First-principles data

Sr₂RhGa₂ (#12); DFT-r2SCAN; unit cell volume (Z = 4): 514.2 Å³; volume per atom: 25.71 Å³
Li₃TlO₂ (#11); r2SCANh; cell volume V: 144.2 Å³; number of atoms in the cell: 12; volume per atom: 12.02 Å³
HgCd3Zn4Te8 (R3m); DFT-PBEsol; volume of the unit cell (hexagonal axes): 1491 Å³; number of atoms in the cell: 48
PtNi5Al2 (R-3m); MACE-MPA-0 (machine-learned potential); unit-cell volume (hexagonal axes): 290.4 Å³; number of atoms in the cell: 24